Computed values

Calculations on ScRuAl2 (P2_1/m) with DFT-r2SCAN yield a lightness (L*) of 77, an a* of 2, a colour coordinate b* of 1 and a colour coordinate C* (CIELAB) of 2. Calculations on Sc2Hf5Zr5 (C2/m) with DFT-r2SCAN yield a lightness (L*) of 78, an a* of 2, a colour coordinate b* of 6 and a colour coordinate C* (CIELAB) of 6. Calculations on Nb4Ru5Ir (P-1) with DFT-r2SCAN yield a lightness (L*) of 82, an a* of 0.00, a colour coordinate b* of 0.00 and a colour coordinate C* (CIELAB) of 1. Calculations on Pt3Ag2 (I4/mmm) with DFT-r2SCAN yield a lightness (L*) of 86, an a* of -1, a colour coordinate b* of 6 and a colour coordinate C* (CIELAB) of 6. Calculations on Mg2Pd2In (Fdd2) with DFT-r2SCAN yield a lightness (L*) of 87, an a* of -1, a colour coordinate b* of 5 and a colour coordinate C* (CIELAB) of 5. Calculations on Sr3Ir2Ga9 (Immm) with DFT-r2SCAN yield a lightness (L*) of 77, an a* of 1, a colour coordinate b* of 3 and a colour coordinate C* (CIELAB) of 3. Calculations on TbCo4B (P6/mmm) with DFT-r2SCAN yield a lightness (L*) of 81, an a* of 1, a colour coordinate b* of 4 and a colour coordinate C* (CIELAB) of 4. With DFT-r2SCAN, we obtain for Ni2AlP (P2_1/c) a lightness (L*) of 76, an a* of 0.00, a colour coordinate b* of 6 and a colour coordinate C* (CIELAB) of 6. Calculations on YAu7Zn5 (Imm2) with DFT-r2SCAN yield a lightness (L*) of 87, an a* of -1, a colour coordinate b* of 4 and a colour coordinate C* (CIELAB) of 4. Calculations on Cu2InGa3 (P-4m2) with DFT-r2SCAN yield a lightness (L*) of 88, an a* of -3, a colour coordinate b* of -6 and a colour coordinate C* (CIELAB) of 7. Calculations on MoRh4 (I4/m) with DFT-r2SCAN yield a lightness (L*) of 89, an a* of 0.00, a colour coordinate b* of 0.00 and a colour coordinate C* (CIELAB) of 0.00. Calculations on La2Pd3PtAl4 (P-4m2) with DFT-r2SCAN yield a lightness (L*) of 82, an a* of -2, a colour coordinate b* of 11 and a colour coordinate C* (CIELAB) of 11. Calculations on Nb4GaC2N (P-6m2) with DFT-r2SCAN yield a lightness (L*) of 76, an a* of -2, a colour coordinate b* of 2 and a colour coordinate C* (CIELAB) of 2. Calculations on Cu5Au6Zn (P2/m) with DFT-r2SCAN yield a lightness (L*) of 85, an a* of 4, a colour coordinate b* of 15 and a colour coordinate C* (CIELAB) of 15. Calculations on LaInGe2 (P4/mmm) with DFT-r2SCAN yield a lightness (L*) of 87, an a* of 1, a colour coordinate b* of 6 and a colour coordinate C* (CIELAB) of 6. With DFT-r2SCAN, we obtain for La4Ge2C (Cmce) a lightness (L*) of 71, an a* of 1, a colour coordinate b* of -2 and a colour coordinate C* (CIELAB) of 2. Calculations on CuAu8Ga2 (C2/m) with DFT-r2SCAN yield a lightness (L*) of 84, an a* of 2, a colour coordinate b* of 9 and a colour coordinate C* (CIELAB) of 9. With DFT-r2SCAN, we obtain for Hf3Pd (Cmcm) a lightness (L*) of 80, an a* of 1, a colour coordinate b* of 1 and a colour coordinate C* (CIELAB) of 1. Calculations on ScTiIrCu (F-43m) with DFT-r2SCAN yield a lightness (L*) of 73, an a* of 7, a colour coordinate b* of 16 and a colour coordinate C* (CIELAB) of 17. Calculations on Ca2Pd4Ga3Ge (P-4m2) with DFT-r2SCAN yield a lightness (L*) of 88, an a* of -1, a colour coordinate b* of 11 and a colour coordinate C* (CIELAB) of 11. With DFT-r2SCAN, we obtain for La3Ni2In7 (Cmmm) a lightness (L*) of 78, an a* of -1, a colour coordinate b* of 2 and a colour coordinate C* (CIELAB) of 2. Calculations on LaNiPdGa (R3m) with DFT-r2SCAN yield a lightness (L*) of 80, an a* of -1, a colour coordinate b* of 4 and a colour coordinate C* (CIELAB) of 4. Calculations on Li6Au5Zn (C2/m) with DFT-r2SCAN yield a lightness (L*) of 90, an a* of 1, a colour coordinate b* of 4 and a colour coordinate C* (CIELAB) of 4. Calculations on GdPa2O6 (Immm) with DFT-r2SCAN yield a lightness (L*) of 42, an a* of 0.00, a colour coordinate b* of -5 and a colour coordinate C* (CIELAB) of 5.